Calculated properties

PET-MAD-S 1.6 (machine-learned potential) predicts that cubic LiPF6 (#225) has a frequency of the lowest Γ-point optical mode (negative values denote imaginary frequencies) of -71.43 1/cm.
GGA-PBEsol predicts that cubic InLiC (#216) has a frequency of the lowest Γ-point optical mode (negative values denote imaginary frequencies) of 382.1 1/cm.